Calculated properties

We ran PET-OMAD-S+D3(BJ) (machine-learned potential) on 1T-hafnium disulphide (P-3m1) and found that its cell volume V is 60.75 Å³ and its number of atoms in the cell is 3.